Computed values

In₈P₃Sb₅ [Cm] was studied in HSEsol, where its computed E_gap equals 0.0 eV.

Within DFT (r2SCAN), HfGeTe [P4/nmm] is found to have a ħω_max of 28 meV.

Within DFT (r2SCAN), Hf₂Fe₂Al [Cmmm] is found to have a local magnetic moment on Hf of -0.22 μ_B and a local magnetic moment on Fe of 2.12 μ_B.

K3MoN3 [Cmcm] was studied in DFT (r2SCAN), where its hole effective mass along the c axis equals 3.1 m_e, its hole effective mass along b equals 5.0 m_e and its mh* along a equals 22 m_e.

Within r2SCAN+U, aeschynite-type YCrWO₆ is found to have an effective electron mass in the c direction of 0.69 m_e, an electron effective mass along [100] of 3.1 m_e and an electron effective mass along b of 6.8 m_e.

Nb₂Co₃Ge [P6₃/mmc] was studied in DFT (r2SCAN), where its interband ε2 at 3 eV equals 19 and its interband ε2 at 5 eV equals 9.8.

NiPt3 [Imm2] was studied in DFT (r2SCAN), where its absolute value of the spin moment μS at the Ni site (SOC included) equals 1.10 μ_B, its absolute value of the spin moment μS at the Pt site (SOC included) equals 0.24 μ_B and its net spin moment with SOC equals 1.75 μB per formula unit.

Within DFT (r2SCAN), SrCu4TiO(PO4)4 [P4212] is found to have a closest P–O contact distance of 1.53 Å, a closest Ti–O contact distance of 1.70 Å, a closest Cu–O contact distance of 1.92 Å and a closest Sr–O contact distance of 2.61 Å.

Y3Pt4Si4 [Immm] was studied in DFT (r2SCAN) (remark: metallic, and in good metals electrons carry most of the heat), where its bulk/shear modulus ratio equals 3.30, its speed of sound (longitudinal) equals 4.50 km s⁻¹, its transverse wave speed cT equals 2.09 km s⁻¹, its average speed of sound equals 2.35 km s⁻¹, its Debye temp. equals 264 K and its lower limit of lattice thermal conductivity equals 0.69 W/(m·K).

Within r2SCAN+rVV10, amorphous BCN (atomic ratio B:C:N = 24:61:15, ρ = 3.048 g/cm³) (remark: a learned potential made the glass; the glass is under strong stress) is found to have a harmonic lattice specific heat CV at 100 K of 0.0747 J/g·K, a harmonic lattice specific heat CV at 150 K of 0.203 J/g·K, a harmonic lattice specific heat CV at 200 K of 0.368 J/g·K, a harmonic lattice specific heat CV at 250 K of 0.549 J/g·K, a harmonic lattice specific heat CV at 300 K of 0.727 J/g·K and a harmonic lattice specific heat CV at 400 K of 1.04 J/g·K.

Ni₂IrPt₂ [R-3m] was studied in DFT (r2SCAN), where its stiffness matrix element C11 equals 447 GPa, its stiffness matrix element C12 equals 198 GPa, its stiffness matrix element C13 equals 169 GPa, its stiffness matrix element C33 equals 380 GPa, its stiffness matrix element C44 equals 62.0 GPa and its stiffness matrix element C14 equals 4.9 GPa.

Within r2SCAN+rVV10, NaTlHgS₂ [C2/m] is found to have a closest Hg–S contact distance of 2.46 Å, a closest Na–S contact distance of 2.73 Å and a closest Tl–S contact distance of 2.93 Å.

Ga₄AlN₂Sb₃ [R3m] was studied in r2SCAN+SOC, where its cell volume per atom equals 21 Å³ per atom.

amorphous Al56Hf39Ti5 oxide was studied in r2SCAN+rVV10 (remark: a learned potential made the glass), where its Cahill–Pohl κ_min at 300 K equals 1.1 W/(m·K), its Cahill-Pohl minimum thermal conductivity at high temperature equals 1.3 W/(m·K), its longitudinal sound velocity vl equals 5.75 km s⁻¹ and its transverse speed of sound equals 3.10 km s⁻¹.

Within r2SCAN+rVV10, an orthorhombic GdScO₃(001)/cubic La₂O₃(110) stack is found to have a work of interfacial separation of 1.41 J m-2, a d_min (film–substrate) of 2.09 Å and an interface dipole barrier of 1.37 eV.

A hydrogen interstitial in LaNb₇O₁₂ [P2₁/c] was studied in the study of a defect (r2SCAN, against HSE06's band edges), where its energy of formation of the defect with the Fermi energy at the gap centre, in the growth limit that favours it equals 0.10 eV.